{"compound": "hexagonal PrPdCd", "space_group": "P-62m", "method": "DFT-r2SCAN", "remark": "metallic, and in good metals electrons carry most of the heat", "electronic thermal conductivity by Wiedemann Franz at 300 K [W/(m K)]": 14, "bulk over shear modulus": 3.10, "longitudinal sound speed [km/s]": 3.68, "transverse sound speed [km/s]": 1.74, "mean sound speed [km/s]": 1.96, "Debye temperature [K]": 205, "minimum lattice thermal conductivity [W/(m K)]": 0.49}
{"compound": "tetragonal TiTa₂W₅", "space_group": "I4/mmm", "method": "DFT-r2SCAN", "remark": "metallic, and in good metals electrons carry most of the heat", "electronic thermal conductivity by Wiedemann Franz at 300 K [W/(m K)]": 77, "bulk over shear modulus": 3.51, "longitudinal sound speed [km/s]": 4.59, "transverse sound speed [km/s]": 2.09, "mean sound speed [km/s]": 2.35, "Debye temperature [K]": 276, "minimum lattice thermal conductivity [W/(m K)]": 0.76}
{"compound": "monoclinic Ni₄GeSi₃", "space_group": "P2₁/m", "method": "DFT-r2SCAN", "remark": "metallic, and in good metals electrons carry most of the heat", "electronic thermal conductivity by Wiedemann Franz at 300 K (PBEsol) [W/(m K)]": 74, "bulk over shear modulus": 2.04, "longitudinal sound speed [km/s]": 6.55, "transverse sound speed [km/s]": 3.57, "mean sound speed [km/s]": 3.98, "Debye temperature [K]": 514, "minimum lattice thermal conductivity [W/(m K)]": 1.4}